Calculated properties

With MACE-MPA-0 (machine-learned potential), we obtain for Nb₂Os₃Sn₂ (R3m) a bulk modulus K of 221 GPa.
Calculations on Li3AsO4 (Pmn21) with r²SCAN yield a bulk modulus K of 71 GPa.
With r²SCAN, we obtain for YAuPb (F-43m) a bulk modulus K of 80 GPa.
Calculations on Ba₃CaS₄ (P4/mmm) with r²SCAN yield a bulk modulus K of 47 GPa.
Calculations on NiCoGeO₄ (Imma) with r2SCAN+U yield a bulk modulus K of 202 GPa.
Calculations on MgRu₂Ge₂ (P4/mbm) with r²SCAN yield a bulk modulus K of 176 GPa.
Calculations on SrAl₂Te₂Se₂ (Cccm) with r2SCAN+rVV10 yield a bulk modulus K of 32 GPa.
Calculations on BaInMoF₆ (P3̄) with r2SCAN+U yield a bulk modulus K of 30 GPa.
Calculations on CdZrN₂ (P3m1) with r²SCAN yield a bulk modulus K of 175 GPa.
With MACE-MPA-0 (machine-learned potential), we obtain for Pt₃Sn₂Pb (R32) a bulk modulus K of 109 GPa.
With r2SCAN+rVV10, we obtain for CdGa₂GeAs₄ (I4̄2m) a bulk modulus K of 69 GPa.
With r2SCAN+U, we obtain for SrVF₄ (C2/c) a bulk modulus K of 70 GPa.